DFT results

formula & space group & system & theory & remark & result \\
\hline
monoclinic Sc$_2$Ge$_2$Te$_5$ & Cm, no. 8 & (010) facet, 8.8 Å thick film & GGA-PBEsol & - & surface ionization energy 4.78 eV \\
1L-GaSe/Rh(110) & - & - & r²SCAN+rVV10 & - & work of separation without relaxation 1.23 J/m^2; interfacial separation d$_{int}$ 2.25 Å; contact work function 4.52 eV \\
trigonal GaInSTe & P$\bar{3}$m1, no. 164 & - & PBEsol+D3 & - & lowest zone-center optical phonon frequency (negative if imaginary) 23.21 cm⁻¹ \\
monoclinic Zn$_4$Ag$_3$Cu$_2$ & C2/m, no. 12 & - & r²SCAN & - & Cu–Zn nearest-neighbor distance 2.51 Å; Cu–Ag nearest-neighbor distance 2.65 Å \\
hexagonal Cu$_9$Mg$_2$Ca & P6$_3$/mmc, no. 194 & - & r²SCAN & - & volume-normalized absorption cross section of a small nanosphere in water (400–700 nm) 23 μm²/μm³; volume-normalized absorption cross section of a small nanosphere in water (700–1350 nm) 1.9 μm²/μm³ \\
hexagonal Pt$_2$Mo$_3$ & P6$_3$/mmc, no. 194 & - & vdW-DF-C09 & - & near-Fermi-level density of states (DOS, window half-width ≈ 0.2 eV) 1.283 states/eV per atom \\
rhombohedral Hg$_7$S$_2$Se$_3$Te$_2$ & R3m, no. 160 & - & GGA-PBEsol & doubtful & c-axis component of the lattice thermal conductivity tensor at 300 K 0.552 W/(m·K) \\
trigonal Zn$_6$IrZr$_2$ & P$\bar{3}$m1, no. 164 & - & r²SCAN & - & average Bader volume per Zr atom 15.4 Å³; average Bader volume per Ir atom 22.6 Å³; average Bader volume per Zn atom 14.8 Å³ \\
CsZnPO4 & Pna21 & - & r²SCAN & - & DOS effective mass m$_d$* of the conduction band 0.46 m₀; effective density of states at the conduction band edge at 300 K 7.9e+18 cm^-3; E$_{CB2}$ − E$_{CB1}$ 1.50 eV; effective mass of holes 25 m₀; valence band DOS mass 15 m₀; effective density of states in the valence band at 300 K 1.5e+21 cm^-3 \\
tetragonal Pd$_6$RhFe & P4/mmm, no. 123 & - & r²SCAN & - & average Bader volume per Fe atom 10.7 Å³; average Bader volume per Rh atom 15.0 Å³; average Bader volume per Pd atom 15.2 Å³ \\
monoclinic C$_2$H$_8$AgClN$_2$O$_4$ & P2$_1$/c, no. 14 & - & r²SCAN+rVV10 & - & C$_{11}$ 36.8 GPa; C$_{12}$ 13.4 GPa; C$_{13}$ 15.5 GPa; C$_{22}$ 33.6 GPa; C$_{23}$ 16.5 GPa; C$_{33}$ 46.9 GPa \\
Sc2RhIr11Sn2B2 & P4mm & (103) surface & r²SCAN & - & surface formation energy 2.31 J/m^2 \\